Calculated properties

Q: What does DFT-r2SCAN give for KLi$_2$Cu$_2$As$_2$ (R$\bar{3}$m)?
A: The absorption of a small sphere in water (400 to 700 nm) is 16 μm²/μm³ and the absorption of a small sphere in water (700 to 1350 nm) is 16 μm²/μm³.

Q: What does DFT-r2SCAN give for URh₆Si₄ (#187)?
A: The absorption of a small sphere in water (400 to 700 nm) is 13 μm²/μm³ and the absorption of a small sphere in water (700 to 1350 nm) is 4.2 μm²/μm³.

Task: estimate the DFT-r2SCAN result for CaZrRh$_2$ (P4/mmm).
Answer: absorption of a small sphere in water (400 to 700 nm) 20 μm²/μm³ and absorption of a small sphere in water (700 to 1350 nm) 6.5 μm²/μm³

Task: estimate the DFT-r2SCAN result for CoNi$_6$Al (P4/mmm).
Answer: absorption of a small sphere in water (400 to 700 nm) 14 μm²/μm³ and absorption of a small sphere in water (700 to 1350 nm) 3.3 μm²/μm³

Task: estimate the DFT-r2SCAN result for Y$_3$Au$_7$Si$_4$ (C2/m).
Answer: absorption of a small sphere in water (400 to 700 nm) 14 μm²/μm³ and absorption of a small sphere in water (700 to 1350 nm) 5.0 μm²/μm³

Task: estimate the DFT-r2SCAN result for YZr$_2$N$_3$ (I4/mmm).
Answer: absorption of a small sphere in water (400 to 700 nm) 49 μm²/μm³ and absorption of a small sphere in water (700 to 1350 nm) 2.6 μm²/μm³

Task: estimate the DFT-r2SCAN result for CaMg$_2$Pd$_4$Sn (R$\bar{3}$m).
Answer: absorption of a small sphere in water (400 to 700 nm) 26 μm²/μm³ and absorption of a small sphere in water (700 to 1350 nm) 5.3 μm²/μm³

Task: estimate the DFT-r2SCAN result for AuRhSe$_4$ (P2/m).
Answer: absorption of a small sphere in water (400 to 700 nm) 11 μm²/μm³ and absorption of a small sphere in water (700 to 1350 nm) 1.9 μm²/μm³

Q: What does DFT-r2SCAN give for Sr$_2$Ir$_3$Sn (R$\bar{3}$m)?
A: The absorption of a small sphere in water (400 to 700 nm) is 24 μm²/μm³ and the absorption of a small sphere in water (700 to 1350 nm) is 4.0 μm²/μm³.

Q: What does DFT-r2SCAN give for perovskite CaPdH3 (Pm-3m)?
A: The absorption of a small sphere in water (400 to 700 nm) is 47 μm²/μm³ and the absorption of a small sphere in water (700 to 1350 nm) is 5.7 μm²/μm³.

Q: What does DFT-r2SCAN give for SrZn$_2$InGe (I4mm)?
A: The absorption of a small sphere in water (400 to 700 nm) is 11 μm²/μm³ and the absorption of a small sphere in water (700 to 1350 nm) is 7.1 μm²/μm³.

Q: What does DFT-r2SCAN give for HfZrAg4 (P4/mmm)?
A: The absorption of a small sphere in water (400 to 700 nm) is 17 μm²/μm³ and the absorption of a small sphere in water (700 to 1350 nm) is 4.9 μm²/μm³.